First-principles data

Ca8PtAg2 in No. 12 was studied in r2SCAN, where its σ_abs/V for a small spherical nanoparticle in water at λ = 400–700 nm equals 52 μm²/μm³ and its σ_abs/V for a small spherical nanoparticle in water at λ = 700–1350 nm equals 7.1 μm²/μm³.
Within r²SCAN+rVV10, Li2SiS3 in Cmc21 is found to have a volume per atom of 19.3 Å^3/atom.